First-principles data

At the rVV10 level, a 2D form of Sn2PtS3Se3 [Cm, no. 8] (1L) shows a cleavage energy of 0.4 J/m2.

At the vdW-DF-cx level, rocksalt ScSe shows a calculated band gap of 0.0 eV.

At the r2SCAN+rVV10 level, Ho2TeS2 [Immm, no. 71] shows a volume of 29 Å³/atom.

According to LAK, SnSi3 [P3m1, no. 156] ((0001) biaxial strain, ε = +1%) has an energy relative to the unstrained cell of 2.673 meV/atom and a mean in-plane stress, positive in tension of 1.774 GPa.

At the DFT (PBEsol) level, Ru2CuAl [Fm-3m, no. 225] shows a formation energy of -0.1 eV/atom.

At the r2SCAN+U level, Pb2FeVO6 [Cm, no. 8] shows a formation energy of -1.8 eV/atom.

According to r2SCAN+rVV10, the (3 1 0) Ba3Ir4Ge4 surface [I-43m, no. 217] has a surface energy of 1.2 J/m2.

According to hybrid DFT (HSE06), NdZnSbO [P4/nmm] (remark: 4f levels left out) has a calculated band gap of 0.8 eV.

At the DFT (r2SCAN) level, Rb2MnBr4 [I4/mmm] shows a formation energy of -1.7 eV/atom.

At the DFT (r2SCAN) level, RhZnGa2 [P42nm] (no spin) shows a density of 7.33 g/cm³, a cohesive energy of 3.55 eV/atom and a states at Fermi level of 0.101 per eV per atom.

At the DFT (PBEsol) level, the neutral Nb self-interstitial (Nb_i) in alpha-Nb2C [Pnma, no. 62] (supercell of 24 atoms) shows a density of states within about 0.4 eV of the Fermi level of 0.479 states/eV per atom.

At the hybrid DFT (HSE06) level, Mg3Cd4TeS6 [R3] shows a calculated band gap of 2.7 eV.

At the DFT (r2SCAN) level, Pt2Tl [Fd-3m, no. 227] shows a density of 17.37 g/cm³, an energy above competing phases of 65 meV/atom, a cohesive energy of 4.55 eV/atom and a states at Fermi level of 0.52 per eV per atom.

According to DFT (r2SCAN), Li3Cu [Pm-3m] has a formation energy of 0.1 eV/atom.

At the DFT (r2SCAN) level, InF3 [R-3c] shows a formation energy of -2.8 eV/atom. In experiments on it, the formation enthalpy is -1189 kJ/mol.

At the PBE0 level, MgB2O4 [C2, no. 5] shows a calculated least direct gap of 7.70 eV and a density of 2.67 g/cm³.